Computed values

amorphous 49.1In₂O₃-26.3Ga₂O₃-24.6ZnO (mol%)
functional: r2SCAN with HSE06's shift
remark: a learned potential made the glass
n at 633 nm: 2.063

amorphous 73.6SnO₂-22.8ZnO-3.6Ga₂O₃ (mol%)
functional: r2SCAN with HSE06's shift
remark: a learned potential made the glass
n at 633 nm: 2.044

amorphous 48.1Ga₂O₃-51.9ZnO (mol%)
functional: r2SCAN with HSE06's shift
remark: a learned potential made the glass
n at 633 nm: 1.928